the Np-Rh-Sn compound Np2Rh2Sn in No. 127 was studied in DFT-PBEsol (remark: other calculations of this phase find no net moment), where its net magnetic moment equals 6.45 μB/formula unit.
Within DFT (r2SCAN), Ce1 P1 S4 in No. 142 is found to have a net magnetisation per formula unit of 0.00 μB.
Ta3Co7FeAl in P3m1 was studied in DFT (LDA) (remark: another spin order may be lower), where its total magnetic moment equals 3.69 μB/formula unit.
Within DFT (r2SCAN), CaIr2O5 (calcium iridium oxide) in No. 123 is found to have a total spin moment of 0.00 μB per formula unit.